formula & symmetry & functional & energy of formation [eV per atom] \\
\hline
Li$_2$B$_3$O$_4$F$_3$ & P2$_1$2$_1$2$_1$, #19 & r2SCAN & -2.83 \\
ReLaNa$_2$N$_4$ & I-4, #82 & HSE06 & -0.58 \\
Hf$_3$Y$_5$N$_8$ & R-3m, #166 & r2SCAN & -1.97 \\
Mg2PdSi & R3m & r2SCAN & -0.43 \\
TmRhGe & Pnma & r2SCAN & -1.09 \\
La3V4Fe3 & P4/nmm & r2SCAN & 0.11 \\
MoW$_2$Ta & Imm2, #44 & AM05 & -0.10 \\
Mg2AuGa & P21/m & r2SCAN & -0.40 \\